DFT results

## Sn2PtTe6 in P-3m1, #164
BEEF-vdW results
unit-cell volume (9 atoms): 282.8 Å³

## NbSSe in P-3m1
GFN1-xTB (tight binding) results
unit-cell volume: 102.5 Å³
number of formula units Z: 2
volume per atom: 17.08 Å³